Calculated properties

- Sr3IrZn3 (#63): r²SCAN+rVV10 mean atomic volume 25.1 Å3/atom
- (010) Mg2CdO3 surface (#9), terminated by MgCdO over O: DFT (r2SCAN) outward relaxation of surface Cd atoms relative to the slab center -0.14 Å, outward relaxation of surface Mg atoms relative to the slab center -0.18 Å, outward relaxation of surface O atoms relative to the slab center -0.06 Å
- Zn2In2O5 (#160): DFT (r2SCAN) convex hull distance ΔE_hull 94 meV atom⁻¹, cohesive energy Ec 4.10 eV/atom, crystal density 6.30 g cm⁻³
- NaGeB3 (#205): DFT (r2SCAN) modulus of elasticity in shear 86 GPa, elastic modulus (E) 202 GPa